{"compound": "Ca2AuZn3Al4", "space_group": "P-4m2", "method": "r2SCAN", "ΔHf [eV atom⁻¹]": -0.38}
{"compound": "ordered Ta0.2Nb0.8N", "space_group": "P-6m2, No. 187", "method": "HISS", "computed electronic band gap [eV]": 0.00}